First-principles data

According to r²SCAN shifted to the HSE06 gap, tetragonal InPaGe₂O₈ (I4̄m2) has a static refractive index n(0) of 1.97, a high-frequency dielectric constant ε_∞ of 3.88, a refractive index n (λ = 589 nm) of 2.01, a Δn (long-wavelength limit) of 0.063, a Δn at 589 nm of 0.066 and an Abbe number V_d of 30. According to r²SCAN, tetragonal HfNi₂Ga₅ (I4/mmm) has an interband ε_2 averaged over 800–2500 nm of 33. According to r²SCAN+rVV10, monoclinic Cs₃LaBr₆ (C2/c) has a cell volume per atom of 41.1 Å³ per atom. At the r²SCAN level, the (112̄0) facet of rhombohedral HgGe₂S₂ (R3̄m) (5.4 Å thick) shows an average nearest-neighbor distance of 2.481 Å, a geometric slab thickness excluding atomic radii of 3.537 Å and a separation of the closest pair of atoms of 2.249 Å. At the r²SCAN level, monoclinic Y₅AgSe₄ (C2/m) shows a rigidity modulus of 39.3 GPa, an E-modulus of 100 GPa, a Poisson ratio (ν) of 0.27, a density of 5.88 g/cm^3, a hydrostatic bulk modulus of 73.7 GPa and a universal anisotropy index A^U of 1.4. According to r²SCAN, orthorhombic ScMoAl (Amm2) has a rigidity modulus of 59.6 GPa, an E-modulus of 154 GPa, a Poisson ratio (ν) of 0.30, a density of 5.17 g/cm^3, a hydrostatic bulk modulus of 125 GPa and a universal anisotropy index A^U of 0.21. According to HSE06 with spin–orbit coupling, valence-band holes in monoclinic Ag₂AuAlF₆ (C2/m) has a thermoelectric power at 900 K and a carrier density of 1e+18 cm⁻³ of 838 μV/K, a thermoelectric power at 900 K and a carrier density of 1e+19 cm⁻³ of 640 μV/K, a thermoelectric power at 900 K and a carrier density of 1e+20 cm⁻³ of 441 μV/K and a thermoelectric power at 900 K and a carrier density of 1e+21 cm⁻³ of 240 μV/K. At the PET-OMAD-S (machine-learned potential) level, a titanium-on-rhodium substitution (TiRh) in L12 TaRh₃ (Pm3̄m) (sublattice concentration 1/24) shows a substitution energy of 0.29 eV. According to HSE12s, a neutral carbon interstitial defect (Cᵢ) in rhombohedral Ba₈Sr₆Ir (R3̄) (periodic cell with 30 atoms) has a N(E) within ~0.4 eV of E_F of 1.024 states/eV per atom. According to r²SCAN with spin–orbit coupling, rhombohedral CaGa₂As₂O₇ (R32) has a SOC-induced valence-band spin splitting of 0.00 meV and a spin splitting Δ_CB of 4 meV. At the r²SCAN with the coupling to phonons level, orthorhombic CuCd₂ (Fddd) shows a r2SCAN electronic specific heat coefficient γ, including any spin-orbit correction of 2.26 mJ/(mol K²). At the r²SCAN+U and HSE06 level, mawbyite (PbFe₂(AsO₄)₂(OH)₂) shows a wavenumber of the most intense infrared band of 3438 cm-1, an integrated IR intensity (strongest peak) of 4055 km/mol, a total IR intensity of 15485 km/mol and a highest polar LO phonon frequency of 3477 cm-1.